r2SCAN run on Sr-Mg-Ga compound SrMgGa₄ (space group P6̄m2), (112̄0) surface, 6.6 Å film finished: surface energy γ = 0.7 J m⁻²
r2SCAN run on LiSn (space group P2/m) finished: D(E_F) = 0.26 per eV per atom
revTPSS run on bismuth orthogermanate (space group I4̄3d) finished: bulk elastic modulus = 52 GPa
r2SCAN run on Mg-Hf-Ir-In compound MgHfIrIn (space group P4mm) finished: magnitude of the Hf quadrupole coupling constant = 1075 MHz, highest zero-field quadrupole resonance frequency of the Hf nuclei = 230 MHz, electric field gradient V_zz at In = -1.04 ×10²¹ V/m², asymmetry parameter η of the In EFG tensor = 0.00, magnitude of the In quadrupole coupling constant = 19.4 MHz, highest zero-field quadrupole resonance frequency of the In nuclei = 3.23 MHz